{"compound": "NbNi2Si2", "space_group": "I4/mmm", "method": "DFT (PBEsol)", "conventional cell volume (10 atoms) [Å³]": 126.6}
{"compound": "SnSiCo₆Ge₄", "space_group": "P6/mmm", "method": "DFT (PBEsol)", "volume of the conventional unit cell (12 atoms) [Å³]": 164.3}
{"compound": "Hf₃N₂O₃", "space_group": "Cmcm", "method": "MACE-MPA-0 (machine-learned potential)", "volume of the unit cell (32 atoms) [Å³]": 453.2}
{"compound": "Cs₂AuMnBr₆", "space_group": "I4/mmm", "method": "r2SCAN meta-GGA", "cell volume V (20 atoms) [Å³]": 676.4}